{"compound": "Ba4W3TeO16", "space_group": "P-4", "method": "r2SCAN meta-GGA", "net moment [μB/formula unit]": 0.00}
{"compound": "SrCuF4", "space_group": "I4/mcm", "method": "r²SCANh", "remark": "other calculations of this phase find no net moment", "net moment [μB/formula unit]": 1.00}
{"compound": "Ti4Ni2As3", "space_group": "Amm2", "method": "r2SCAN meta-GGA", "net moment [μB/formula unit]": 0.00}
{"compound": "LuSI", "space_group": "P42/mmc", "method": "DFT (PBE)", "net moment [μB/formula unit]": 0.00}